r²SCAN run on C1 Gd1 Ru2 Si1 in Cmcm, No. 63, dilute Co solute (remark: it replaces Ru; with a chemical potential of -0.44 eV for the replaced atom) finished: solution energy relative to the elemental solute = -0.02 eV
r²SCAN run on Cu1 Sn2 Sr1 in Cmcm, No. 63, dilute Si solute (remark: it replaces Sn; with a chemical potential of -0.27 eV for the replaced atom) finished: solution energy relative to the elemental solute = 0.10 eV
r²SCAN run on Mo3 N1 Pd2 in P4₁32, No. 213, dilute V solute (remark: it replaces Mo; with a chemical potential of -0.08 eV for the replaced atom) finished: solution energy relative to the elemental solute = -0.65 eV
r²SCAN run on hexagonal Mn₃Sn in P6₃/mmc, No. 194, dilute Ag solute (remark: it replaces Mn; with a chemical potential of 0.0 eV for the replaced atom) finished: solution energy relative to the elemental solute = 0.23 eV